K4Pm3AcO8 in R-3m, #166 / r²SCAN shifted to the HSE06 gap / refractive index in the long-wavelength limit: 1.83 / optical dielectric constant: 3.36 / real part of the complex refractive index at 589 nm: 1.87 / long-wavelength birefringence: 0.086 / optical birefringence at 589 nm: 0.093 / Abbe's number: 37
Ti2Ga in P6_3/mmc, #194 / HSE06+D3 / magnetic moment: 0.27 μB/atom
CaCu2As2 in I4/mmm, #139 / r2SCAN meta-GGA / ⟨q_Bader⟩(Ca): 1.45 e / ⟨q_Bader⟩(Cu): 0.12 e / ⟨q_Bader⟩(As): -0.85 e
RbYPo2 in R-3m, #166 / r²SCAN shifted to the HSE06 gap + SOC / real part of the refractive index at 589 nm with the electric field perpendicular to c: 3.83 / RI at 589 nm (along c): 3.17
FeAlGe2 in R-3m, #166 / r2SCAN meta-GGA / mass density: 4.91 g/cm³ / energy relative to the most stable decomposition products: 182 meV atom⁻¹ / E_coh per atom: 3.94 eV/atom / total DOS at the Fermi energy: 0.21 per eV per atom
TaNiGa in F-43m, #216 / HSE06 hybrid DFT / lattice parameter along the a axis: 5.696 Å / mass density: 11.12 g/cm³ / nearest-neighbor distance averaged over all atoms: 2.466 Å / smallest first-neighbour distance of gallium: 2.466 Å / longest Ga–neighbour distance in the first coordination sphere: 2.466 Å
zinc orthosilicate in I-42d, #122, missing zinc atom (V_Zn) / r²SCAN with HSE06 band edges (remark: further charges may be stable) / N_unpaired (q = -1): 1 / N_unpaired (q = -2): 0.00
antiperovskite Mn3InN in Pm-3m, #221 / r²SCAN + SOC / orbital contribution to the In magnetic moment with spins oriented along the c axis: -0.001 μB / orbital contribution to the N magnetic moment with spins oriented along the c axis: -0.003 μB / In orbital moment for magnetization along the a axis: -0.003 μB / N orbital moment for magnetization along the a axis: 0.000 μB